Computed values

Compound	Symmetry	Theory	Result
NaTa(BO3)2	R-3	hybrid DFT (HSE06)	cell volume (hexagonal axes) 335.4 Å³; number of formula units Z 3
ordered Hg0.5Zn0.5Te	R3m	PET-OMat-S (machine-learned potential)	volume of the conventional unit cell (hexagonal axes, 12 atoms) 397.7 Å³; volume per atom 33.14 Å³